DFT results

When Cu2Sn [Pnma, no. 62] is calculated with PBEsol, the DOS near E_F (about ±0.4 eV) is 0.307 states/eV per atom.
We ran OFR2 on TaNb2WC4 [R3m, no. 160] (R3m order with 20% unlike pairs) and found that its DOS near E_F (about ±0.4 eV) is 0.376 states/eV per atom.
We ran HSE06 on R-phase NiTi [P-3, no. 147] and found that its DOS near E_F (about ±0.4 eV) is 0.684 states/eV per atom.
We ran PBEsol on Si5S6 [C2/m] (-0.8% uniaxial strain along [100]) and found that its DOS near E_F (about ±0.4 eV) is 0.282 states/eV per atom, its energy relative to the unstrained structure is 0.388 meV/atom and its uniaxial stress (+ tensile, − compressive) is -0.826 GPa.
We ran WC on PtNiRu2 [P4/mmm, no. 123] and found that its DOS near E_F (about ±0.4 eV) is 1.537 states/eV per atom.
When LiCu2Ni [P4/mmm, no. 123] is calculated with PBEsol, the DOS near E_F (about ±0.4 eV) is 0.534 states/eV per atom, the ω_max(Γ) of the simulation cell is 463.4 1/cm and the mixing enthalpy with respect to Pm-3m LiCu3 and Pm-3m LiNi3 is -3.956 meV/atom.
We ran LDA on the neutral niobium vacancy in VTa4NbC6 [P3m1, no. 156] (48-atom cell) and found that its DOS near E_F (about ±0.4 eV) is 0.331 states/eV per atom.
We ran PBEsol on BaSrAg4Pd2 [Amm2, no. 38] (1 + 1 superlattice) and found that its DOS near E_F (about ±0.4 eV) is 0.372 states/eV per atom.
We ran HSE06 on Ta3Ga2B2 [Immm, no. 71] and found that its DOS near E_F (about ±0.4 eV) is 0.298 states/eV per atom and its ω_max(Γ) of the simulation cell is 861.6 1/cm.
We ran HSE06 on Ti2Ni [I4/mcm, no. 140] and found that its DOS near E_F (about ±0.4 eV) is 0.921 states/eV per atom.
We ran OFR2 on B2 NiAl and found that its DOS near E_F (about ±0.4 eV) is 0.450 states/eV per atom.
We ran HSE06 on Ca2Pt3Zn [R-3m] and found that its DOS near E_F (about ±0.4 eV) is 0.285 states/eV per atom.
When Zn substituting for Co in NbCo4Cu [F-43m] (1 in 16) is calculated with r²SCAN+rVV10, the DOS near E_F (about ±0.4 eV) is 0.868 states/eV per atom, the spin polarization P close to the Fermi level is -41.65 % and the largest atomic spin magnetic moment is 1.709 μB.
When the neutral hafnium vacancy in MgHf2Ga9 [P4/mmm, no. 123] (24-atom cell) is calculated with r²SCAN, the DOS near E_F (about ±0.4 eV) is 0.375 states/eV per atom.
When Pt6CdAg3 [Pm, no. 6] is calculated with PBEsol, the DOS near E_F (about ±0.4 eV) is 0.705 states/eV per atom, the G_VRH is 65.31 GPa, the aggregate Young's modulus Y (VRH) is 177.5 GPa, the ω_max(Γ) of the simulation cell is 213.0 1/cm, the mixing enthalpy with respect to R-3m Pt3Ag2 and R-3m Pt3Cd2 is -21.51 meV/atom and the VRH Poisson's ratio is 0.359.
When HfTiTe3 [P21/m] is calculated with PBEsol, the DOS near E_F (about ±0.4 eV) is 0.679 states/eV per atom.